Ag$_9$InBi$_2$ (P-6m2) / PET-OMAD-S (machine-learned potential) / unit cell volume 236.2 Å³ / number of formula units Z 1
Zn2CoGaN (P4/mmm) / PET-OMat-S (machine-learned potential) / unit cell volume (Z = 1) 67.36 Å³ / volume per atom 13.47 Å³
AgBS$_2$ (I-42d) / r²SCAN / unit cell volume (16 atoms) 258.2 Å³
LiCuIn$_4$As$_2$S$_4$ (Pmn2$_1$) / PET-OMat-S (machine-learned potential) / unit cell volume 593.1 Å³ / number of formula units Z 2
BiS (Fm-3m) / GGA-PBEsol / unit cell volume 205.7 Å³ / number of atoms in the cell 8
Co$_2$MnGe (Fm-3m) / optB86b-vdW / unit cell volume 184.2 Å³ / number of atoms in the cell 16
ordered In$_{0.25}$Ga$_{0.25}$Al$_{0.5}$As$_{0.25}$P$_{0.5}$Sb$_{0.25}$ (Pm) / PET-MAD-S 1.6 (machine-learned potential) / unit cell volume (16 atoms) 390.8 Å³
ZrSeS$_2$ (Pm) / r2SCAN+rVV10 / unit cell volume 174.6 Å³ / number of formula units Z 2
Bi$_2$PbSnO$_6$ (P4/mmm) / GGA-PBEsol / unit cell volume (Z = 1) 147.0 Å³ / volume per atom 14.70 Å³
CaSn$_2$S$_3$ (I4/mmm) / PET-OMAD-S (machine-learned potential) / unit cell volume 280.7 Å³ / number of atoms in the cell 12
CuNi3Fe8O16 (C2) / PBE+U / unit cell volume (Z = 2) 618.8 Å³
Ni$_4$TiGeRe$_4$Te$_2$O$_{28}$ (P312) / r²SCAN / unit cell volume (40 atoms) 518.4 Å³
ordered SrSnSe$_{1.5}$Te$_{1.5}$ (Cm) / GGA-PBE / unit cell volume 677.9 Å³ / number of atoms in the cell 20
Ba$_2$AlO$_4$ (I4/mmm) / HSE / unit cell volume (Z = 2) 204.0 Å³
15R-SiC / r²SCAN / unit cell volume (hexagonal axes, 30 atoms) 309.6 Å³ / volume per atom 10.32 Å³
TaMn$_2$GeC$_2$ (P6$_3$/mmc) / r²SCAN / unit cell volume 140.5 Å³ / number of formula units Z 2